First-principles data

According to r2SCAN+rVV10 with HSE06 band edges, Si_S in CsSmSiS₄ (P2₁2₁2₁, orthorhombic) (crystallographic site 4a located at 0.12, 0.07, 0.22) has a ZPL energy for electron capture by the +1 charge state of 2.01 eV, a dFC (electron capture, initial charge state +1) of 0.55 eV, an average phonon energy ⟨ħω⟩ for electron trapping at a defect of charge +1 of 33 meV, a classical ΔEb for nonradiative electron capture at charge +1 of 0.98 eV, a luminescence peak if a centre of charge +1 captures an electron radiatively of 1.47 eV and an emission FWHM at 300 K for electron capture in charge state +1 of 0.42 eV. According to r2SCAN with HSE06 band edges, Li on Mg's site in Mg2GeO4 (Imma) (site 4e at 0 0.25 0.64) (remark: further charges may be stable) has a ZPL energy for electron capture by the 0 charge state of 3.26 eV, a dFC (electron capture, initial charge state 0) of 1.35 eV, an average phonon energy ⟨ħω⟩ for electron trapping at a defect of charge 0 of 66 meV, a lower bound to the Huang-Rhys S factor for electron capture at a centre in charge state 0 of 20.5, a classical ΔEb for nonradiative electron capture at charge 0 of 0.67 eV and a luminescence peak if a centre of charge 0 captures an electron radiatively of 1.91 eV. According to r2SCAN with HSE06 band edges, Si_V in Ta₉VO₂₅ (I4̄, tetragonal) (remark: further charges may be stable) has a ZPL energy for electron capture by the 0 charge state of 3.09 eV, a dFC (electron capture, initial charge state 0) of 1.41 eV, an average phonon energy ⟨ħω⟩ for electron trapping at a defect of charge 0 of 63 meV, a lower bound to the Huang-Rhys S factor for electron capture at a centre in charge state 0 of 22.3, a classical ΔEb for nonradiative electron capture at charge 0 of 0.50 eV and a luminescence peak if a centre of charge 0 captures an electron radiatively of 1.68 eV. According to r2SCAN+rVV10 with HSE06 band edges, Al_Ge in GeSeS (P2₁/c, monoclinic) (remark: further charges may be stable) has a ZPL energy for electron capture by the 0 charge state of 1.84 eV, a dFC (electron capture, initial charge state 0) of 0.50 eV, an average phonon energy ⟨ħω⟩ for electron trapping at a defect of charge 0 of 28 meV, a lower bound to the Huang-Rhys S factor for electron capture at a centre in charge state 0 of 18.1, a classical ΔEb for nonradiative electron capture at charge 0 of 0.89 eV and a luminescence peak if a centre of charge 0 captures an electron radiatively of 1.34 eV. According to r2SCAN with HSE06 band edges, V_Ag in AgZn₂GaO₄ (I4̄2m, tetragonal) (remark: further charges may be stable) has a ZPL energy for electron capture by the 0 charge state of 0.81 eV, a dFC (electron capture, initial charge state 0) of 0.64 eV, an average phonon energy ⟨ħω⟩ for electron trapping at a defect of charge 0 of 51 meV, a lower bound to the Huang-Rhys S factor for electron capture at a centre in charge state 0 of 12.6 and a classical ΔEb for nonradiative electron capture at charge 0 of 0.01 eV. According to r2SCAN+rVV10 with HSE06 band edges, Ba on Cs's site in Cs2NaErCl6 (Fm-3m) (remark: further charges may be stable) has a ZPL for capture of a valence-band hole (initial charge state 0) of 5.40 eV, a relaxation energy E_rel (hole capture, initial charge 0) of 1.15 eV, a ⟨ħω⟩ (h⁺ capture, initial q = 0) of 19 meV, a Huang–Rhys factor (lower bound) for hole capture in the 0 charge state of 59.5, a crossing-point barrier for nonradiative multiphonon hole capture by the center in charge state 0 of 3.93 eV and an emission peak energy for radiative hole capture in charge state 0 of 4.25 eV. At the r2SCAN+rVV10 with HSE06 band edges level, F_S in RbPaS₃ (Pm3̄m, cubic) shows a ZPL for capture of a valence-band hole (initial charge state 0) of 1.51 eV, a relaxation energy E_rel (hole capture, initial charge 0) of 0.29 eV, a ⟨ħω⟩ (h⁺ capture, initial q = 0) of 50 meV, a Huang–Rhys factor (lower bound) for hole capture in the 0 charge state of 5.7, a crossing-point barrier for nonradiative multiphonon hole capture by the center in charge state 0 of 1.30 eV and an emission peak energy for radiative hole capture in charge state 0 of 1.22 eV. At the r2SCAN with HSE06 band edges level, Ge_B in magnesium orthoborate (Pnnm, orthorhombic) shows a ZPL for capture of a valence-band hole (initial charge state -1) of 4.52 eV, a relaxation energy E_rel (hole capture, initial charge -1) of 1.65 eV, a ⟨ħω⟩ (h⁺ capture, initial q = -1) of 97 meV, a Huang–Rhys factor (lower bound) for hole capture in the -1 charge state of 17.0, a crossing-point barrier for nonradiative multiphonon hole capture by the center in charge state -1 of 1.25 eV and an emission peak energy for radiative hole capture in charge state -1 of 2.87 eV. According to r2SCAN with HSE06 band edges, Si_Mg in Na₂MgSi₅O₁₂ (P2/c, monoclinic) (remark: further charges may be stable) has a ZPL for capture of a valence-band hole (initial charge state +1) of 4.31 eV, a relaxation energy E_rel (hole capture, initial charge +1) of 2.33 eV, a ⟨ħω⟩ (h⁺ capture, initial q = +1) of 62 meV, a Huang–Rhys factor (lower bound) for hole capture in the +1 charge state of 37.9, a crossing-point barrier for nonradiative multiphonon hole capture by the center in charge state +1 of 0.42 eV and an emission peak energy for radiative hole capture in charge state +1 of 1.97 eV. At the r2SCAN+rVV10 with HSE06 band edges level, V_Bi in Bi₂WO₄(TeO₃)₂ (C2/c, monoclinic) (remark: further charges may be stable) shows a ZPL energy for electron capture by the +1 charge state of 2.76 eV, a dFC (electron capture, initial charge state +1) of 1.69 eV, an average phonon energy ⟨ħω⟩ for electron trapping at a defect of charge +1 of 41 meV, a classical ΔEb for nonradiative electron capture at charge +1 of 0.17 eV, a luminescence peak if a centre of charge +1 captures an electron radiatively of 1.06 eV and an emission FWHM at 300 K for electron capture in charge state +1 of 0.76 eV. At the r2SCAN with HSE06 band edges level, Ba_K in KZr(HPO₄)(PO₄) (P2/c, monoclinic) (site multiplicity 2, Wyckoff letter e, coordinates 0 0.02 0.25) (remark: further charges may be stable) shows a ZPL for capture of a valence-band hole (initial charge state 0) of 4.85 eV, a relaxation energy E_rel (hole capture, initial charge 0) of 1.08 eV, a ⟨ħω⟩ (h⁺ capture, initial q = 0) of 104 meV, a crossing-point barrier for nonradiative multiphonon hole capture by the center in charge state 0 of 3.30 eV, an emission peak energy for radiative hole capture in charge state 0 of 3.77 eV and a photoluminescence linewidth at 300 K for recombination of a valence-band hole with the defect in charge state 0 of 0.80 eV. According to r2SCAN with HSE06 band edges, K on Ba's site in BaSr2O3 (Immm) (remark: further charges may be stable) has a ZPL energy for electron capture by the 0 charge state of 3.30 eV, a dFC (electron capture, initial charge state 0) of 0.72 eV, an average phonon energy ⟨ħω⟩ for electron trapping at a defect of charge 0 of 39 meV, a lower bound to the Huang-Rhys S factor for electron capture at a centre in charge state 0 of 18.3, a classical ΔEb for nonradiative electron capture at charge 0 of 2.34 eV and a luminescence peak if a centre of charge 0 captures an electron radiatively of 2.59 eV. At the r2SCAN with HSE06 band edges level, Mn_Sb in double perovskite Sr₂YSbO₆ shows a ZPL for capture of a valence-band hole (initial charge state -2) of 4.27 eV, a relaxation energy E_rel (hole capture, initial charge -2) of 1.25 eV, a ⟨ħω⟩ (h⁺ capture, initial q = -2) of 65 meV, a Huang–Rhys factor (lower bound) for hole capture in the -2 charge state of 19.1, a crossing-point barrier for nonradiative multiphonon hole capture by the center in charge state -2 of 1.82 eV and an emission peak energy for radiative hole capture in charge state -2 of 3.02 eV. At the HSE06 level, W_Nb in ordered LiTa₀.₁₂₅Nb₀.₈₇₅O₃ (R3, rhombohedral) (9b (0.17, 0.83, 0.11)) shows a ZPL for capture of a valence-band hole (initial charge state 0) of 4.18 eV, a relaxation energy E_rel (hole capture, initial charge 0) of 0.96 eV, a ⟨ħω⟩ (h⁺ capture, initial q = 0) of 84 meV, a Huang–Rhys factor (lower bound) for hole capture in the 0 charge state of 11.4, a crossing-point barrier for nonradiative multiphonon hole capture by the center in charge state 0 of 2.69 eV and an emission peak energy for radiative hole capture in charge state 0 of 3.22 eV. At the r2SCAN with HSE06 band edges level, Sb on W's site in triclinic WO3 (P-1) (site 2i at 0.25 0.53 0.72) shows a ZPL energy for electron capture by the 0 charge state of 2.08 eV, a dFC (electron capture, initial charge state 0) of 1.11 eV, an average phonon energy ⟨ħω⟩ for electron trapping at a defect of charge 0 of 53 meV, a lower bound to the Huang-Rhys S factor for electron capture at a centre in charge state 0 of 21.2, a classical ΔEb for nonradiative electron capture at charge 0 of 0.21 eV and a luminescence peak if a centre of charge 0 captures an electron radiatively of 0.96 eV. At the r2SCAN with HSE06 band edges level, V_O in Lu₃Ga₅O₁₂ garnet (remark: further charges may be stable) shows a ZPL for capture of a valence-band hole (initial charge state +1) of 2.70 eV, a relaxation energy E_rel (hole capture, initial charge +1) of 1.31 eV, a ⟨ħω⟩ (h⁺ capture, initial q = +1) of 42 meV, a Huang–Rhys factor (lower bound) for hole capture in the +1 charge state of 31.0, a crossing-point barrier for nonradiative multiphonon hole capture by the center in charge state +1 of 0.37 eV and an emission peak energy for radiative hole capture in charge state +1 of 1.39 eV. At the r2SCAN with HSE06 band edges level, V_C in 15R-silicon carbide (crystallographic site 3a located at 0, 0, 0.32) shows a ZPL for capture of a valence-band hole (initial charge state +1) of 1.67 eV, a relaxation energy E_rel (hole capture, initial charge +1) of 0.59 eV, a ⟨ħω⟩ (h⁺ capture, initial q = +1) of 63 meV, a Huang–Rhys factor (lower bound) for hole capture in the +1 charge state of 9.4, a crossing-point barrier for nonradiative multiphonon hole capture by the center in charge state +1 of 0.49 eV and an emission peak energy for radiative hole capture in charge state +1 of 1.08 eV. At the r2SCAN+rVV10 with HSE06 band edges level, Zn_Te in ordered Mg₀.₅Zn₀.₅Te (I4̄2d, tetragonal) shows a ZPL energy for electron capture by the +1 charge state of 1.65 eV, a dFC (electron capture, initial charge state +1) of 0.63 eV, an average phonon energy ⟨ħω⟩ for electron trapping at a defect of charge +1 of 14 meV, a lower bound to the Huang-Rhys S factor for electron capture at a centre in charge state +1 of 44.7, a classical ΔEb for nonradiative electron capture at charge +1 of 0.41 eV and a luminescence peak if a centre of charge +1 captures an electron radiatively of 1.02 eV. According to r2SCAN with HSE06 band edges, Nb_Hf in ordered Hf₀.₅Ti₀.₅O₂ (I4₁/a, tetragonal) (remark: further charges may be stable) has a ZPL for capture of a valence-band hole (initial charge state 0) of 3.46 eV, a relaxation energy E_rel (hole capture, initial charge 0) of 0.74 eV, a ⟨ħω⟩ (h⁺ capture, initial q = 0) of 79 meV, a Huang–Rhys factor (lower bound) for hole capture in the 0 charge state of 9.4 and an emission peak energy for radiative hole capture in charge state 0 of 2.72 eV. According to r2SCAN with HSE06 band edges, V_B in Pb₂(BO₃)Br (P321, trigonal) (remark: further charges may be stable) has a ZPL energy for electron capture by the -2 charge state of 2.05 eV, a dFC (electron capture, initial charge state -2) of 0.99 eV, an average phonon energy ⟨ħω⟩ for electron trapping at a defect of charge -2 of 29 meV, a lower bound to the Huang-Rhys S factor for electron capture at a centre in charge state -2 of 33.6, a classical ΔEb for nonradiative electron capture at charge -2 of 0.28 eV and a luminescence peak if a centre of charge -2 captures an electron radiatively of 1.06 eV. At the r2SCAN with HSE06 band edges level, Cl_O in O3-NaRhO₂ (remark: further charges may be stable) shows a ZPL for capture of a valence-band hole (initial charge state 0) of 2.11 eV and a ⟨ħω⟩ (h⁺ capture, initial q = 0) of 49 meV. According to r2SCAN+rVV10 with HSE06 band edges, In_Li in K₂LiInAs₂ (Cmce, orthorhombic) (remark: further charges may be stable) has a ZPL for capture of a valence-band hole (initial charge state +1) of 1.14 eV, a relaxation energy E_rel (hole capture, initial charge +1) of 0.27 eV, a ⟨ħω⟩ (h⁺ capture, initial q = +1) of 20 meV, a Huang–Rhys factor (lower bound) for hole capture in the +1 charge state of 13.5, a crossing-point barrier for nonradiative multiphonon hole capture by the center in charge state +1 of 0.71 eV and an emission peak energy for radiative hole capture in charge state +1 of 0.87 eV. At the r2SCAN+rVV10 with HSE06 band edges level, H vacancy in C4H6AgN3 (I-42d) (site 16e at 0.06 0.62 0.63) shows a ZPL for capture of a valence-band hole (initial charge state -1) of 2.75 eV, a relaxation energy E_rel (hole capture, initial charge -1) of 0.34 eV, a ⟨ħω⟩ (h⁺ capture, initial q = -1) of 109 meV, a crossing-point barrier for nonradiative multiphonon hole capture by the center in charge state -1 of 4.25 eV, an emission peak energy for radiative hole capture in charge state -1 of 2.41 eV and a photoluminescence linewidth at 300 K for recombination of a valence-band hole with the defect in charge state -1 of 0.46 eV. At the r2SCAN+rVV10 with HSE06 band edges level, V_P in MgPSeS₂ (C2/m, monoclinic) shows a ZPL for capture of a valence-band hole (initial charge state -1) of 1.74 eV, a relaxation energy E_rel (hole capture, initial charge -1) of 0.93 eV, a ⟨ħω⟩ (h⁺ capture, initial q = -1) of 12 meV, a Huang–Rhys factor (lower bound) for hole capture in the -1 charge state of 76.9, a crossing-point barrier for nonradiative multiphonon hole capture by the center in charge state -1 of 0.18 eV and an emission peak energy for radiative hole capture in charge state -1 of 0.81 eV.